DFT results

## Be13Ca [Fm-3c]
r²SCAN results
formation energy per atom: -0.10 eV atom⁻¹

## MnW3Hf2 [R-3m]
AM05 results
formation energy per atom: -0.16 eV atom⁻¹

## CeNa2Cs2O4 [C2/m]
r²SCAN results
formation energy per atom: -2.11 eV atom⁻¹

## Mg4RbAsP2 [P4/mmm]
r²SCAN+rVV10 results
formation energy per atom: -0.78 eV atom⁻¹

## tin monocarbide [P2_1/m]
r²SCAN+rVV10 results
formation energy per atom: 0.07 eV atom⁻¹

## HgMn2Mg3S6 [P3m1]
GGA-PBEsol results
remark: not the ground state
formation energy per atom: -0.87 eV atom⁻¹

## Tc2Y2O7 [Fd-3m]
r²SCAN results
formation energy per atom: -2.75 eV atom⁻¹

## Ti2ScSi2 [P4/mbm]
GGA-PBEsol results
formation energy per atom: -0.76 eV atom⁻¹

## Sn4In3 [C2/m]
HSE results
remark: doubtful: it includes the strain energy of another functional's geometry
formation energy per atom: 0.14 eV atom⁻¹

## Ni5La9O19 [Fmm2]
r²SCAN+U results
formation energy per atom: -2.90 eV atom⁻¹

## Ca3As2P [P-62m]
DFT-LDA results
formation energy per atom: -1.17 eV atom⁻¹

## HfTiPd4Zn2 [P4/mmm]
r²SCAN results
formation energy per atom: -0.64 eV atom⁻¹

## HfZrPt2Pd4 [P4/mmm]
GGA-PBEsol results
formation energy per atom: -0.96 eV atom⁻¹

## Ge0.619Ti0.381O2 [P4_2/mnm], random alloy
r²SCAN results
formation energy per atom: -2.37 eV atom⁻¹

## K2As2P [Fmmm]
r²SCAN+rVV10 results
formation energy per atom: -0.52 eV atom⁻¹

## Ir3Ge7-type trimolybdenum heptaantimonide
HSE06, corrected for spin-orbit coupling results
formation energy per atom: -0.04 eV atom⁻¹

## NiZrP2 [P4/nmm]
r²SCAN results
formation energy per atom: -1.02 eV atom⁻¹

## TaHfInC [P-3m1]
SCAN results
formation energy per atom: -0.64 eV atom⁻¹

## strontium hydride chloride [P4/nmm]
r²SCAN+rVV10 results
formation energy per atom: -1.88 eV atom⁻¹

## SbSnPS6 [R3]
GGA-PBEsol results
formation energy per atom: -0.16 eV atom⁻¹

## NaC2N3 [P21/c]
r²SCAN results
formation energy per atom: -0.21 eV atom⁻¹

## Ga2STe2 [Imm2]
r²SCAN results
formation energy per atom: -0.52 eV atom⁻¹

## NbTa5C3 [Cm]
r²SCAN results
formation energy per atom: -0.66 eV atom⁻¹

## Ba6AgP2 [P-31m]
r²SCAN+rVV10 results
formation energy per atom: -0.69 eV atom⁻¹

## YRbS2 [P-3m1]
DFT-LDA results
formation energy per atom: -2.16 eV atom⁻¹

## barium metastannate [Imma]
MACE-MPA-0 (machine-learned potential) results
formation energy per atom: -2.33 eV atom⁻¹

## In6NSbP2As2 [Cm]
GGA-PBEsol results
formation energy per atom: -0.03 eV atom⁻¹

## CaBa7As16S32 [P1]
HSEsol results
formation energy per atom: -0.79 eV atom⁻¹

## Fe3LaBa2O9 [P-3m1]
r²SCAN results
formation energy per atom: -2.42 eV atom⁻¹

## Cd2HgZnS4 [R3m]
r²SCAN results
formation energy per atom: -0.69 eV atom⁻¹

## C2H5N3NaO4PS [P-1]
r²SCAN+rVV10 results
formation energy per atom: -0.94 eV atom⁻¹

## In2AuHf [P4/mmm]
r²SCAN results
formation energy per atom: -0.31 eV atom⁻¹